At the HSE level, Ag2CdHfSe2Te2 (space group Fmm2) (remark: doubtful) shows a me* of 0.65 m_e.